* Pd3CuZn (Cmcm): r2SCAN meta-GGA ρλ product along the least favorable axis 14.7 ×10⁻¹⁶ Ω m²
* Ga2Te5 (Pnnm): derived from AMSET without the carriers' screening of phonons (r2SCAN's bands fitted to HSE06's, with spin-orbit coupling), and from the phonons' Boltzmann equation (r2SCAN+rVV10) figure of merit zT at 600 K and optimal hole doping, with κ_l scaled from its 300 K value 0.3
* antifluorite Rb2O: PBE+D3 E_form -1.0 eV per atom; vs expt.: formation enthalpy = -330.1 kJ/mol (constant-enthalpy free-energy fit from 298 K)
* MAX-phase Nb2GaC, hafnium replacing niobium, 1 in 16: OFR2 electronic DOS in a window of about ±0.4 eV centered on the Fermi energy 0.405 states/eV per atom
* La2Pd4InSn (P-3m1), 119Sn Mössbauer spectrum: r2SCAN meta-GGA isomer shift (IS) at the Sn site relative to CaSnO3 or SnO2 1.69 mm/s, Sn Mössbauer ΔE_Q -0.60 mm/s, principal EFG component V_zz at the Sn site 7.30 ×10²¹ V/m², asymmetry parameter η of the Sn EFG tensor 0.00
* Fe2Ni (Cmcm): r2SCAN meta-GGA color coordinate L* 81, a* -2, CIE 1976 b* coordinate 2, CIELAB chroma C* 2
* Hg3AsSe4I (P63mc), at 300 K: r2SCAN+rVV10 median phonon MFP for thermal transport 26 nm, median group velocity v_g of the heat carriers 1.2 km s⁻¹, median τ of heat-carrying phonons 18 ps
* Pr3HfSb5 (P63/mcm): r2SCAN meta-GGA density 7.96 g cm⁻³, energy relative to competing phases 26 meV per atom, total density of states (TDOS) at E_F 0.36 per eV per atom
* GaAlO3 (R32), chromium replacing gallium, in the growth that favours it most: r2SCAN with HSE06 band edges (remark: further charges may be stable) defect formation energy of the +2 charge state for E_F at the valence band edge -2.88 eV, defect formation energy of the +1 charge state for E_F at the valence band edge -1.88 eV, defect formation energy of the 0 charge state for E_F at the valence band edge -0.03 eV, defect formation energy of the -1 charge state for E_F at the valence band edge 5.96 eV
* BiAl2Te4 (P4/nnc): r2SCAN shifted to the HSE06 gap + spin-orbit coupling theoretical optical absorption onset relative to E_g 0.18 eV, direct absorption onset at α = 10 μm⁻¹ 1.72 eV, α at 589 nm (direct transitions only) 17 per μm, ideal solar cell efficiency for a 0.5 μm thick absorber with direct absorption only 26.4 %
* EuAl2Si2 (P-3m1): r2SCAN meta-GGA principal EFG component V_zz at the Eu site 0.44 ×10²¹ V/m², asymmetry parameter η of the Eu EFG tensor 0.00, Eu quadrupolar coupling constant C_Q (absolute value) 9.65 MHz, highest Eu NQR frequency 2.90 MHz, principal EFG component V_zz at the Al site 0.02 ×10²¹ V/m², principal EFG component V_zz at the Si site -0.34 ×10²¹ V/m²
* Ba2YZrO6 (C2/m), at 5 GPa: r2SCAN meta-GGA cell volume per atom 15 Å^3/atom